Calculated properties

Calculations on NbV2Al (Fm-3m) with r²SCAN yield a cell volume (Z = 4) of 248.0 Å³.
With HSE06, we obtain for Y2ScIrGa3Sn2 (Amm2) a cell volume of 377.1 Å³ and a number of atoms in the cell of 18.
Calculations on VMnGaC (P-3m1) with r²SCAN yield a cell volume of 92.38 Å³ and a number of atoms in the cell of 8.
Calculations on La3AgSnS7 (P63) with HSE06 yield a cell volume (Z = 2) of 571.2 Å³.
With PET-OMat-S (machine-learned potential), we obtain for Sn7Se6Te (C2/m) a cell volume (Z = 2) of 797.1 Å³.
With PET-MAD-S 1.6+D3(BJ) (machine-learned potential), we obtain for W2SSe3 (P3m1) a cell volume (6 atoms) of 120.0 Å³.
Calculations on Ag2CuNTe4 (P-421m) with MACE-MPA-0 (machine-learned potential) (remark: doubtful: it relaxed to a cell whose proportions differ from the given one's by over 8%) yield a cell volume of 427.9 Å³, a number of atoms in the cell of 16 and a volume per atom of 26.74 Å³.
Calculations on Ni (Fm-3m) with r²SCAN yield a cell volume (4 atoms) of 42.03 Å³ and a volume per atom of 10.51 Å³.
With PBE+U, we obtain for Eu3Pd7BC (P63/mmc) a cell volume (24 atoms) of 425.0 Å³.
Calculations on Cd3Te2S (P3m1) with r²SCAN+rVV10 yield a cell volume of 187.4 Å³ and a number of formula units Z of 1.
With mBEEF, we obtain for CuSn2 (Fm-3m) a cell volume of 262.3 Å³ and a number of formula units Z of 4.
With GFN1-xTB (tight binding), we obtain for GaAlP2 (R3m) a cell volume (hexagonal axes) of 262.9 Å³ and a number of atoms in the cell of 12.
With r²SCAN+rVV10, we obtain for InGa2Se3 (P1) a cell volume (12 atoms) of 313.4 Å³.
With GGA-PBEsol, we obtain for Ti4TaRu3Cu2 (R3m) a cell volume (hexagonal axes) of 430.7 Å³ and a number of formula units Z of 3.
With PET-OMAD-S (machine-learned potential), we obtain for wurtzite cadmium telluride a cell volume (Z = 2) of 137.1 Å³.
With r²SCAN, we obtain for NaPSeS2 (P21) a cell volume (10 atoms) of 252.9 Å³.
With GGA-PBEsol, we obtain for InAl3As4 (P3m1) a cell volume of 193.2 Å³ and a number of formula units Z of 1.
Calculations on In3NP2 (P3m1) with MS1 yield a cell volume of 269.2 Å³ and a number of atoms in the cell of 12.
Calculations on Ca2GaGeN (P21/m) with r²SCAN yield a cell volume (10 atoms) of 216.6 Å³.
Calculations on ZrSn2S6 (C2/m) with BEEF-vdW yield a cell volume (Z = 2) of 458.1 Å³.
Calculations on BiCu16Zn7AlGe7S32 (Cm) with B3LYP yield a cell volume of 2586 Å³ and a number of formula units Z of 2.
With revTPSS, we obtain for cubic perovskite lead titanium oxide a cell volume of 61.62 Å³, a number of formula units Z of 1 and a volume per atom of 12.32 Å³.
Calculations on PdPtSi2 (P4mm) with GGA-PBEsol yield a cell volume (Z = 1) of 56.61 Å³.
With r²SCAN+D4, we obtain for Li2AlInSe4 (I-4) a cell volume (16 atoms) of 390.2 Å³.
With GGA-PBEsol, we obtain for SrCuSb (P63/mmc) a cell volume of 151.0 Å³, a number of atoms in the cell of 6 and a volume per atom of 25.17 Å³.
Calculations on HfTaPt10 (C2/m) with CHGNet 0.3.0 (machine-learned potential) yield a cell volume of 384.6 Å³ and a number of atoms in the cell of 24.
Calculations on CrBi3As (C2/m) with r²SCAN+rVV10 yield a cell volume (160 atoms) of 4469 Å³.
With GGA-PBEsol, we obtain for Co2Ni2SnGe (Pmc21) a cell volume of 148.0 Å³ and a number of formula units Z of 2.
Calculations on GaAl3P2Sb2 (Cm) with r²SCAN yield a cell volume (16 atoms) of 393.9 Å³.
With PET-OMAD-S (machine-learned potential), we obtain for Ti4Pd2Si3Ge (Amm2) a cell volume of 294.3 Å³ and a number of formula units Z of 2.
Calculations on Sc2OsCu (P4/mmm) with GGA-PBEsol yield a cell volume of 65.61 Å³ and a number of atoms in the cell of 4.
With r²SCAN, we obtain for BaCu2ZrS4 (I222) a cell volume of 386.4 Å³, a number of formula units Z of 2 and a volume per atom of 24.15 Å³.